DFT results

[DFT-r2SCAN] LaRh2Ir (R-3m): theoretical density = 12.2 g cm⁻³
[DFT-r2SCAN] amorphous Fe66B22Co7Zr5 (remark: a learned potential made the glass): density (d) = 7.330 g cm⁻³, energy of formation ΔE_f = -0.028 eV/atom
[DFT-r2SCAN] Pt3P3S3Cl (Cc): theoretical density = 6.44 g cm⁻³, energy above the lowest-energy combination of other phases = -1 meV per atom, cohesive energy (E_coh) = 4.41 eV/atom
[DFT-r2SCAN] Na4LiInO4 (C2): theoretical density = 3.213 g cm⁻³, average nearest-neighbour interatomic distance = 2.141 Å, cell length a = 5.400 Å, unit-cell parameter b = 10.55 Å, c = 5.237 Å, β angle of the conventional unit cell = 105.9 °